Calculated properties

PBE+D3(BJ) run on MoTaS2Se2 in P-6m2 finished: volume of the unit cell (Z = 1) = 115.4 Å³